Simulation summary

At the a learned potential, harmonic, at constant volume, on a structure that the potential relaxed and DFT didn't level, Pd2CuGa in I4/mmm shows a harmonic heat capacity at 298 K by a learned potential of 94.8 J/(mol K).
At the a learned potential, harmonic, at constant volume, on a structure that the potential relaxed and DFT didn't level, Ca₃Al₂Ge₄O₁₄ in P321 shows a harmonic heat capacity at 298 K by a learned potential of 402 J/(mol K).
At the a learned potential, harmonic, at constant volume, on a structure that the potential relaxed and DFT didn't level, Mg₅ScAl₇Si₅N₁₈ in P1 shows a harmonic heat capacity at 298 K by a learned potential of 544 J/(mol K).
At the a learned potential, harmonic, at constant volume, on a structure that the potential relaxed and DFT didn't level, LiBH₄ (lithium tetrahydridoborate) in P2₁2₁2₁ shows a harmonic heat capacity at 298 K by a learned potential of 68.4 J/(mol K). Experiment gives LiBH4 (Pnma) a heat capacity of 82.6 J/(mol K) (298 K).
According to PET-OMat, harmonic, at constant volume, on a structure that the potential relaxed and DFT didn't, NaUVO₆ in Cmcm has a harmonic heat capacity at 298 K by a learned potential of 175.5 J/(mol K).
At the a learned potential, harmonic, at constant volume, on a structure that the potential relaxed and DFT didn't level, PbMgGe₂O₆ in R-3 shows a harmonic heat capacity at 298 K by a learned potential of 179 J/(mol K).
According to a learned potential, harmonic, at constant volume, on a structure that the potential relaxed and DFT didn't, Li₂CaY₄Cu₃ in P4/mmm (element: Ca) has a harmonic heat capacity at 298 K by a learned potential of 238 J/(mol K).
At the a learned potential, harmonic, at constant volume, on a structure that the potential relaxed and DFT didn't level, ordered LaI₀.₅Cl₀.₅O₃ in P2₁2₁2 (element: I) shows a harmonic heat capacity at 298 K by a learned potential of 96.5 J/(mol K).